{"compound": "t-zirconia", "system": "Pt in an interstitial position, growth conditions giving the lowest defect formation energy", "method": "r²SCAN with HSE06 band edges", "remark": "further charges may be stable", "formation energy at the VBM for charge state +5 [eV]": -6.32, "formation energy at the VBM for charge state +4 [eV]": -5.07, "formation energy at the VBM for charge state +3 [eV]": -2.24, "formation energy at the VBM for charge state +2 [eV]": 0.00, "formation energy at the VBM for charge state +1 [eV]": 3.79, "formation energy at the VBM for charge state 0 [eV]": 6.80}
{"compound": "triclinic triarsenic acid", "space_group": "P-1, No. 2", "system": "electrons", "method": "HSE06 + SOC", "maximum S²σ/τ at 300 K [×10¹⁰ W/(m K² s)]": 3.0, "maximum S²σ/τ at 600 K [×10¹⁰ W/(m K² s)]": 8.2, "maximum S²σ/τ at 900 K [×10¹⁰ W/(m K² s)]": 14}
{"compound": "hexagonal CrLiRbO4", "space_group": "P63, No. 173", "method": "r2SCAN", "C11 [GPa]": 46.4, "C12 [GPa]": 22.9, "C13 [GPa]": 22.6, "C33 [GPa]": 68.6, "C44 [GPa]": 21.0}
{"compound": "tetragonal Sn2CoCr3", "space_group": "P4mm, No. 99", "method": "N12", "calculated bandgap [eV]": 0.0}
{"compound": "Ba2SrU3N8", "space_group": "R3m", "method": "r2SCAN", "m_e* (∥ ab) [m₀]": 21, "effective electron mass in the c direction [m₀]": 25}
{"compound": "K4NaCl5", "space_group": "R-3m", "method": "r²SCAN+rVV10", "effective mass of holes in the a–b plane [m₀]": 7.7, "hole mass parallel to the c-axis [m₀]": 30}
{"compound": "orthorhombic lead zirconate", "system": "Na replacing Pb", "method": "r²SCAN, against HSE06's band edges", "defect acceptor level above the valence band edge [eV]": 0.34, "depth of the deepest CTL from the closest band edge [eV]": 0.34}
{"compound": "orthorhombic NiY2Sb", "space_group": "Pnma, No. 62", "method": "r2SCAN", "DOS at the Fermi level (SOC included) [per eV per atom]": 0.77}